ZrRuPdSi2 in I-4m2 by DFT-PBEsol => unit-cell volume (10 atoms) 152.6 Å³
YIrAl11 in C2/m by DFT-r2SCAN => unit-cell volume (26 atoms) 432.6 Å³
Bi2WO6 in Aea2 by r2SCAN+rVV10 => unit-cell volume 490.3 Å³, number of atoms in the cell 36
Al4Nb4Si7C14 in No. 156 by DFT-r2SCAN => unit-cell volume (29 atoms) 315.2 Å³